Simulation summary

Formula  Space group  Case  Method  Remark  Result
amorphous SiO2/HfO2 with an oxide layer of 50% Pb and 50% Zr  -  -  r2SCAN meta-GGA  a learned potential made the glass  threshold shift -0.536 V; added thickness 2.88 Å; energy per cation from its crystalline oxide -0.099 eV
Ac<sub>3</sub>PdO<sub>6</sub>  No. 2  -  r2SCAN meta-GGA  -  distance to the next valence band of its spin 0.14 eV
Ca<sub>2</sub>Pd<sub>4</sub>InSn<sub>3</sub>  No. 115  -  r2SCAN meta-GGA  -  bulk modulus 84 GPa
SrLaAuIn  No. 216  -  PET-MAD-S 1.6 (machine-learned potential)  -  lowest optical phonon at the zone centre (negative if imaginary) 25.20 cm⁻¹
Cs2MgZnCl6  R-3m  -  r²SCAN+rVV10  -  field gradient Vzz (Zn) -0.028 ×10²¹ V/m²; field gradient's asymmetry (Zn) 0.00; quadrupole coupling size (Zn) 0.084 MHz; highest NQR line (Zn) 0.025 MHz
Ti8VGe2  C2/m  -  r2SCAN meta-GGA  -  resistivity times mean free path along worst axis 42.7 ×10⁻¹⁶ Ω m²
VZnBi  No. 139  -  r2SCAN meta-GGA  -  density 9.441 g/cm³; mean distance to the nearest neighbour 2.747 Å; lattice constant a 4.104 Å; lattice constant c 13.59 Å; mean distance from the V site to its 12 nearest neighbours 2.830 Å
Sn<sub>2</sub>In<sub>2</sub>Te<sub>5</sub>  No. 164  -  r²SCAN+rVV10  -  volume 31.6 Å³/atom
PaIrPd<sub>2</sub>  No. 123  -  r2SCAN meta-GGA  -  sunlight absorbed by an opaque piece 48 %; daylight through a 10 nm film 17 %; width of hyperbolic range 0.00 eV; mean interband ε2 from 800 to 2500 nm 21
monoclinic Rb<sub>2</sub>MoO<sub>4</sub>  -  -  r2SCAN meta-GGA  -  mean phonon frequency (Rb) 82 cm-1; mean phonon frequency (Mo) 286 cm-1; mean phonon frequency (O) 403 cm-1
C<sub>2</sub>H<sub>4</sub>LiNaO<sub>5</sub>  No. 2  -  r²SCAN+rVV10  -  calculated band gap 5.17 eV
GdCuO2  R-3m  -  r²SCAN+U  -  net moment 0.00 μB/atom
Cd<sub>6</sub>SnSSe<sub>6</sub>  No. 160  -  r2SCAN meta-GGA  -  elastic constant C33 107.4 GPa; elastic constant C44 32.66 GPa; Poisson's ratio (Hill average) 0.304; longitudinal speed of sound in a polycrystal 4.055 km/s; transverse speed of sound in a polycrystal 2.150 km/s; elastic Debye temperature 251.1 K
Sn3Ge8C  P3m1  -  HSE06 hybrid DFT  -  calculated band gap 0.00 eV
TaNbW<sub>4</sub>Mo<sub>2</sub>  No. 115  -  r2SCAN meta-GGA  -  nearest neighbours (Nb–Mo) 2.76 Å; nearest neighbours (Nb–W) 2.76 Å; nearest neighbours (Ta–Mo) 2.76 Å; nearest neighbours (W–Mo) 2.76 Å; nearest neighbours (W–W) 2.76 Å
kyanite-type Al<sub>2</sub>GeO<sub>5</sub>  No. 2  -  GW (G0W0 from r²SCAN)  -  calculated least direct gap 7.50 eV; quasiparticle weight at valence top 0.81; quasiparticle weight at conduction bottom 0.85; calculated band gap with spin-orbit coupling 7.40 eV; calculated least direct gap with spin-orbit coupling 7.50 eV
GeSb2Te4  R3m  Pt substituting for Ge, 1 in 4  SOGGA  doubtful  net spin moment of the cell 0.092 μB; largest spin moment on one atom 0.016 μB
HfZrO<sub>4</sub>  No. 125  -  r2SCAN meta-GGA  -  hole mass (in the ab plane) 2.2 m_e; hole mass (along c) 2.0 m_e
ZrAsH  No. 187  -  r2SCAN meta-GGA  -  mean Bader basin volume (Zr) 12.8 Å³; mean Bader basin volume (As) 23.1 Å³; mean Bader basin volume (H) 5.9 Å³
Chevrel-phase YMo6S8  R-3  -  r2SCAN meta-GGA  -  energy of formation -1.06 eV/atom
Hf2CrZn  P4/mmm  -  r2SCAN meta-GGA  -  sizes of spin moments (with spin-orbit coupling, Hf) 0.21 μB; sizes of spin moments (with spin-orbit coupling, Cr) 2.16 μB; net spin moment (with spin-orbit coupling) 1.50 μB per formula unit
Ti<sub>3</sub>Pd<sub>5</sub>  No. 123  ε<sub>biax</sub> = -1.5% in the (001) plane  GGA-PBEsol  -  lowest optical phonon at the zone centre (negative if imaginary) 70.88 cm⁻¹
Ag<sub>3</sub>Sn  No. 225  (100) slab, terminated by a half-occupied layer of Ag, with AgSn beneath  r2SCAN meta-GGA  -  work function 4.37 eV
NbMoB<sub>2</sub>  No. 38  -  r2SCAN meta-GGA  -  volume 10.8 Å³/atom